PET-OMat-S (machine-learned potential) run on TaNbBi2 in Imm2 finished: cell volume V = 186.8 Å³, number of formula units Z = 2
HSE run on AlCsMgP2 in C2/m, monoclinic finished: unit cell volume (Z = 4) = 550.8 Å³, volume per atom = 27.54 Å³
DFT-LDA run on Al4Co3Ni in Im-3m, cubic (remark: doubtful) finished: cell volume (16 atoms) = 177.5 Å³
r²SCAN run on MnPd7 in Fm-3m, cubic finished: volume of the unit cell = 477.4 Å³, number of formula units Z = 4, volume per atom = 14.92 Å³
GGA-PBEsol run on Ga2BiSbS4 in P2/m finished: conventional cell volume (8 atoms) = 174.4 Å³
PET-OMat-S (machine-learned potential) run on Ba2InO6V in P4/mmm, tetragonal finished: unit cell volume (10 atoms) = 142.5 Å³
DFT-LDA run on Hg3SSe2 in P3m1 finished: cell volume (Z = 2) = 324.0 Å³
r²SCAN+rVV10 run on CoLiPbZr in P4/nmm, tetragonal finished: cell volume = 133.3 Å³, number of formula units Z = 2, volume per atom = 16.66 Å³
vdW-DF2 run on Mg2HgBN3 in I4/mmm finished: unit cell volume (28 atoms) = 368.2 Å³
r²SCAN run on anti-Th3P4-type Bi3La4 finished: cell volume V (28 atoms) = 976.1 Å³
PET-OMat-S (machine-learned potential) run on ordered TiGe0.25Si1.75 in C2, monoclinic finished: volume of the unit cell (24 atoms) = 345.6 Å³
GGA-PBEsol run on Ca2GeHfO6 in Fm-3m, cubic finished: unit-cell volume = 471.3 Å³, number of formula units Z = 4, volume per atom = 11.78 Å³
r²SCAN+rVV10 run on MoO6TaV2 in R3, rhombohedral (remark: doubtful) finished: unit-cell volume (hexagonal axes) = 327.2 Å³, number of formula units Z = 3
r²SCAN run on CaGa3Ni2 in Cmcm, orthorhombic finished: cell volume V (24 atoms) = 387.6 Å³
rev-vdW-DF2 run on OPb2S in P-4m2, tetragonal finished: unit cell volume (4 atoms) = 90.93 Å³
GGA-PBEsol run on ordered Sn0.375Ge0.375Si0.25 in P3m1, trigonal finished: unit cell volume = 209.2 Å³, number of atoms in the cell = 8, volume per atom = 26.15 Å³
GGA-PBEsol run on FeScSi2Zr in C2/m, monoclinic finished: volume of the unit cell (20 atoms) = 312.4 Å³
r²SCAN run on Ga6Nb5 in Cmmm, orthorhombic finished: volume of the conventional unit cell (Z = 2) = 360.6 Å³, volume per atom = 16.39 Å³
PET-OMAD-S (machine-learned potential) run on platinum trifluoride in P321, trigonal finished: unit cell volume (12 atoms) = 185.9 Å³
r²SCAN+rVV10 run on CoGaNbS4 in Pm, monoclinic finished: volume of the conventional unit cell = 267.4 Å³, number of atoms in the cell = 14
PET-OMat-S (machine-learned potential) run on Cs2HAuBr6 in I4/mmm finished: volume of the unit cell (20 atoms) = 724.8 Å³, volume per atom = 36.24 Å³
r²SCAN+rVV10 run on Br6Tl4Zn in P4/mnc, tetragonal finished: unit cell volume (Z = 2) = 666.8 Å³
r²SCAN run on Ge4NiPd2 in C2/m, monoclinic finished: unit cell volume (Z = 2) = 229.7 Å³
BEEF-vdW run on HfN3Zr2 in P-6m2, hexagonal finished: unit cell volume = 144.5 Å³, number of formula units Z = 2